{"formula": "Ti5VPd4", "sg": "P4/mmm", "xc": "r2SCAN meta-GGA", "Ti 3d orbital occupancy per atom": 2.8, "centroid of the occupied Ti 3d PDOS (E_F = 0) [eV]": -1.70, "V 3d orbital occupancy per atom": 4.0, "centroid of the occupied V 3d PDOS (E_F = 0) [eV]": -1.36, "Pd 4d orbital occupancy per atom": 9.2, "centroid of the occupied Pd 4d PDOS (E_F = 0) [eV]": -3.86}
{"formula": "RbMg4Sb3", "sg": "P4/mmm", "xc": "r2SCAN+rVV10", "nearest-neighbour bond length d(Mg–Sb) [Å]": 2.81, "nearest-neighbour bond length d(Rb–Sb) [Å]": 3.99}
{"formula": "CaAl2Ge2", "sg": "P-3m1", "case": "electron carriers", "xc": "r2SCAN + SOC", "remark": "The undoped crystal's own electrons and holes change the coefficient by 10 μV/K or more up to 10²⁰ per cm³ at 300 K, up to 10²⁰ at 600 K and up to 10²⁰ at 900 K, and the second set's often at heavier doping and lower temperature too. Those values hang on the overlap, and on giving electrons and holes the same relaxation time. r2SCAN can close a real gap. HSE06 gives these bands no gap", "(PF/τ)_max (300 K) [×10¹⁰ W/(m K² s)]": 11, "(PF/τ)_max (600 K) [×10¹⁰ W/(m K² s)]": 36, "(PF/τ)_max (900 K) [×10¹⁰ W/(m K² s)]": 66}
{"formula": "Ba2Y(BO3)2Cl", "sg": "P2_1/m", "xc": "r2SCAN meta-GGA", "highest phonon frequency ω_max [1/cm]": 1422, "ω_LO,max at Γ [1/cm]": 1399, "average phonon frequency ⟨ω⟩ [1/cm]": 422, "equivalent Debye temperature for the first phonon frequency moment [K]": 810, "largest phonon DOS gap [1/cm]": 214, "vibrational zero-point energy [meV/atom]": 78.5}